We ran r²SCAN on YSi2N3 in P6322 and found that its total magnetic moment is 0.00 μB/formula unit.

When Ni6Co5Al in Immm is calculated with PBEsol (remark: another spin order may be lower), the total magnetic moment is 10.95 μB/formula unit.

We ran PBE on ErScNi4 in F-43m (remark: 4f moments left out) and found that its total magnetic moment is 0.00 μB/formula unit.

When NiCO3 in R-3c is calculated with r²SCAN (remark: not the ground state), the total magnetic moment is 2.0 μB/formula unit.

We ran PBEsol on Ni3Be2Si in P-3m1 and found that its total magnetic moment is 0.00 μB/formula unit.

When Na3Ca4(PO4)3(TeO3) in P63 is calculated with r²SCAN+rVV10, the total magnetic moment is 0.00 μB/formula unit.

When Pd3Cu13 in P4/mmm is calculated with r²SCAN, the total magnetic moment is 0.00 μB/formula unit.

When NaHg5 in P6/mmm is calculated with r²SCAN, the total magnetic moment is 0.00 μB/formula unit.

We ran rVV10 on ScNi2 in Fd-3m and found that its total magnetic moment is 0.00 μB/formula unit.

We ran r²SCAN on Sr2HfCrO6 in C2/m (remark: another spin order may be lower) and found that its total magnetic moment is 2.0 μB/formula unit.

When L21 Fe2TiGa is calculated with r²SCAN, the total magnetic moment is 3.69 μB/formula unit.

When Ru3B in P-3m1 is calculated with r²SCAN, the total magnetic moment is 0.00 μB/formula unit.

When U2SbTe in P4/mmm is calculated with PBE, the total magnetic moment is 6.4 μB/formula unit.

When BaCu4As2 in R-3m is calculated with r²SCAN+rVV10, the total magnetic moment is 0.00 μB/formula unit.

We ran r²SCAN on Hf3Cr2C2N3 in I4mm (remark: another spin order may be lower) and found that its total magnetic moment is 5.73 μB/formula unit.

We ran r²SCAN on ScMo4Cr2O17 in P-3m1 and found that its total magnetic moment is 0.00 μB/formula unit.